## trigonal NpAm2O6 (P-3m1)
r²SCAN+U results
magnetic moment: 1.44 μB/atom

## CaRuSi (P4/nmm)
r²SCAN results
field gradient Vzz (Ca): -1.41 ×10²¹ V/m²
field gradient's asymmetry (Ca): 0.00
quadrupole coupling size (Ca): 1.39 MHz
highest NQR line (Ca): 0.299 MHz
field gradient Vzz (Ru): 9.90 ×10²¹ V/m²
field gradient's asymmetry (Ru): 0.00

## cubic Sr2NiTaO6 (Fm-3m)
r²SCAN results
remark: doubtful: two programs disagree under PBEsol
extinction coefficient at 589 nm: 0.161
extinction coefficient at 193 nm: 1.620

## V11Fe (Immm), (001) surface, 12.4 Å film
PBEsol results
work function: 4.88 eV

## Ca3MgZn3 (P21/m)
r²SCAN results
colour CIELAB (L*): 88
colour CIELAB (a*): -1
colour CIELAB (b*): 5
colour CIELAB (C*): 5

## orthorhombic PbSnS2 (Pmc2_1)
r²SCAN+rVV10 results
hole mass (along a): 0.35 m_e
hole mass (along b): 0.52 m_e
hole mass (along c): 1.3 m_e

## stannite-type copper cadmium tin selenide, (100)-plane biaxial strain: -2.4%
PBEsol results
lowest optical phonon at the zone centre (negative if imaginary): 38.66 cm⁻¹

## m-zirconium(IV) oxide, complex of yttrium replacing zirconium and yttrium replacing zirconium (Y_Zr–Y_Zr)
PBE0 results
remark: the host may rearrange around Y_Zr–Y_Zr(+2); the host may rearrange around Y_Zr(+1)
binding energy (positive if they attract) (Y_Zr(+1) + Y_Zr(+1) → Y_Zr–Y_Zr(+2)): 1.22 eV

## trigonal Ni3Cr10O18 (P-3)
r²SCAN+U shifted to the HSE06 gap results
refractive index at long wavelengths: 2.25
electronic permittivity: 5.04
refractive index at 589 nm: 2.32
birefringence at long wavelengths: 0.068
birefringence at 589 nm: 0.079
Abbe number: 24

## Pt8Al21 (I41/a)
r²SCAN results
remark: metallic, and in good metals electrons carry most of the heat
bulk over shear modulus: 2.06
longitudinal sound speed: 5.54 km/s
transverse sound speed: 3.01 km/s
mean sound speed: 3.36 km/s
Debye temperature: 401 K
minimum lattice thermal conductivity: 1.0 W/(m K)

## orthorhombic KCeAuSe3 (Cmcm)
r²SCAN+rVV10 shifted to the HSE06 gap results
refractive index at 589 nm (along a): 3.47
refractive index at 589 nm (along b): 2.95
refractive index at 589 nm (along c): 4.36

## trigonal ScCu2AlO4 (P-3m1)
PBEsol results
bulk modulus: 160 GPa

## orthorhombic Sr2VO4F (Pbca)
r²SCAN results
volume: 16.0 Å³/atom

## BaPt2P (I41/amd), +1.5% biaxial strain in the (110) plane
r²SCAN+SOC results
density of states within about 0.2 eV of the Fermi level: 0.323 states/eV per atom

## BaRhAgGe (P4/nmm)
r²SCAN results
shear modulus: 20.0 GPa
Young's modulus: 53.3 GPa
Poisson ratio: 0.33
density: 7.04 g/cm³
hydrostatic bulk modulus: 52.9 GPa
universal anisotropy index: 2.0

## Y2Ag (P4/mmm)
r²SCAN results
largest spin moment within a sphere: 0.62 μB

## amorphous Al54Si46 oxynitride with 5% N
a learned potential results
density: 2.589 g/cm³
number density: 77.126 atoms/nm³
mean coordination of the cations: 4.168

## tetragonal Ba8Y4CuW3O24 (I4/mmm)
r²SCAN+U results
calculated band gap with spin-orbit coupling: 1.43 eV

## monoclinic Ba8RhPt2Zn (P2/m)
r²SCAN results
magnetisation: 0.006 T
spin polarisation at Fermi level: 20 %

## monoclinic PbY2Si2Se8 (Cc)
r²SCAN+rVV10 results
lowest optical vibration at Γ: 35 cm⁻¹
top vibration frequency: 455 cm⁻¹

## rhombohedral rubidium metaborate (RbBO2) (R-3c)
r²SCAN results
static dielectric constant: 5.7

## orthorhombic MgCl2·4H2O (Pbcn)
r²SCAN+rVV10 results
mean Bader charge (Mg): 1.77 e
mean Bader charge (O): -1.29 e
mean Bader charge (H): 0.62 e
mean Bader charge (Cl): -0.78 e

## tetragonal UPu4S10 (I4/m)
r²SCAN results
formation energy: -1.82 eV/atom

## monoclinic SrInGe (C2/m)
SevenNet-0 (machine-learned potential) results
lowest optical phonon at the zone centre (negative if imaginary): 47.68 cm⁻¹